Q: What does r²SCAN give for NaBiMgIrO6 (No. 4)?
A: The mass density is 7.69 g/cc, the energy relative to competing phases is -1 meV/atom and the cohesive energy Ec is 4.46 eV atom⁻¹.

Q: What does PBE give for CaPd2Al3 (No. 191)?
A: The enthalpy of formation is -0.73 eV atom⁻¹.

Task: estimate the PBE result for ZrBeB (No. 187).
Answer: magnetization M 0.00 μB per atom

Task: estimate the r²SCAN+U result for Ag4NiPd3F12 (No. 146).
Answer: mass density 6.28 g/cc

Task: estimate the PBEsol result for Ti2VCN2 (No. 107).
Answer: lowest zone-center optical phonon frequency (negative if imaginary) 213.2 1/cm

Q: What does PBE give for CsCl-type PdCu (+3% biaxial strain parallel to (110))?
A: The mean carrier speed at the Fermi energy is 3.887 10⁵ m/s and the elastic strain energy is 16.07 meV/atom.

Q: What does r²SCAN give for Ac2Co15Br2 (No. 147) (remark: the magnetic order is undecided)?
A: The magnetization M is 1.42 μB per atom.

Task: estimate the r²SCAN+rVV10 result for Cs4BiBr3 (No. 12).
Answer: mass density 4.93 g/cc, energy relative to competing phases 38 meV/atom and cohesive energy Ec 2.91 eV atom⁻¹

Task: estimate the r²SCAN+U result for Co2O(PO4) (Pnnm).
Answer: V/N 12.1 Å3/atom

Q: What does r²SCAN give for CdZn2Sb2 (P-3m1)?
A: The DOS near EF (about ±0.2 eV) is 0.226 states/eV per atom.

Task: estimate the r²SCAN result for Ac2Cu2O5 (No. 127).
Answer: largest local moment 0.52 Bohr magnetons and magnetization 0.00 T

Q: What does r²SCAN give for Li13MgO6(PO4) (P-4)?
A: The V/N is 9.5 Å3/atom.